First-principles data

[r2SCAN] NbMo₂Si₆ in No. 21 (remark: metallic, and in good metals electrons carry most of the heat): electronic thermal conductivity κe at 300 K estimated using the Wiedemann-Franz law = 17 W/m·K, bulk modulus divided by modulus of rigidity = 1.26, longitudinal wave velocity = 8.36 km/s, transverse speed of sound = 5.19 km/s, mean sound velocity vm = 5.72 km/s, Debye temperature = 711 K, lower limit of lattice thermal conductivity = 1.8 W/m·K
[r2SCAN] Zr3NiRhIrAl3 in P-6 (remark: metallic, and in good metals electrons carry most of the heat): electronic thermal conductivity κe at 300 K estimated using the Wiedemann-Franz law = 17 W/m·K, bulk modulus divided by modulus of rigidity = 2.47, longitudinal wave velocity = 5.64 km/s, transverse speed of sound = 2.89 km/s, mean sound velocity vm = 3.24 km/s, Debye temperature = 377 K, lower limit of lattice thermal conductivity = 0.97 W/m·K